Computed values

Calculations on B3Nb3N8 in P-6, #174 with DFT (PBEsol) yield a unit cell volume of 154.5 Å³ and a number of formula units Z of 1. Calculations on SiGe in P6_3/mmc, #194 with PET-MAD-S 1.6 (machine-learned potential) yield a unit cell volume of 70.96 Å³ and a number of formula units Z of 2.